Computed values

* Ti2AlN [P63/mmc]: PBEsol lattice constant a 2.965 Å, lattice constant c 13.53 Å, density 4.411 g/cm³, mean distance to the nearest neighbour 2.250 Å, shortest distance from Ti to its first shell of neighbours 2.062 Å, longest distance from Ti to its first shell of neighbours 2.062 Å [measured: a = 2.994 Å (hexagonal H phase), density = 4.29 g/cm³ (H phase, from X-ray lattice parameters)]
* Tl2NiMnCl6 [No. 127], transition: Néel: r2SCAN+U fit to orders Curie-Weiss temperature by the fit to orders -217 K, magnon bandwidth by the fit to orders 119 meV, magnon speed by the fit to orders 12.8 km/s
* CdSb [No. 61]: r2SCAN+rVV10 energy of formation -0.1 eV per atom [measured: formation enthalpy = -14.4 kJ/mol (298 K)]
* alpha-Ta2C [No. 164], at 9 GPa: PBEsol resistivity from phonons at 300 K (in the basal plane) 14.23 μΩ cm, resistivity from phonons at 300 K (along c) 11.71 μΩ cm, electron-phonon coupling constant λ 0.171, electrons' mean free path at 300 K 19.41 nm [measured: Ta2C (P-3m1) at ambient pressure: resistivity = 49 μΩ cm (293 K)]
* Cs2PuCl6 [No. 164]: r2SCAN+rVV10 net moment 0.4 μB per atom
* Sc4Ir7Si6 [No. 229]: r2SCAN net moment 0.0 μB per atom
* KSr5Pt6 [No. 187]: r2SCAN+rVV10 density 8.36 g/cm³, cohesive energy 4.65 eV/atom, states at Fermi level 0.294 per eV per atom
* Ag5PS4Cl2 [Amm2]: PBE lowest optical phonon at the zone centre (negative if imaginary) 18.64 cm⁻¹, mean electronic relative permittivity 6.269, long-wavelength refractive index (mean over directions) 2.504
* YbAgSn [No. 187]: PBEsol energy to lift an f electron into the empty bands, in the Hubbard-I limit 0.5 eV
* defect chalcopyrite ZnGa2S4: r2SCAN volume 21 Å³ per atom
* BaMg2Cu2 [No. 139]: r2SCAN volume 24 Å³ per atom
* PtAgCuIn [No. 47], Au dopant on a Pt site (Au_Pt), 25% Au: revPBE density of states within about 0.4 eV of the Fermi level 0.361 states/eV per atom